Task: estimate the r²SCAN+rVV10 result for rhombohedral UO<sub>2</sub>(OH)<sub>2</sub> (uranyl dihydroxide) in R-3m.
Answer: calculated least direct gap 2.86 eV

Experiment gives CuI (F-43m) a band gap of 3.1 eV (approximate value).
Q: What does HSE06 hybrid DFT give for marshite (copper monoiodide)?
A: The calculated least direct gap is 2.71 eV.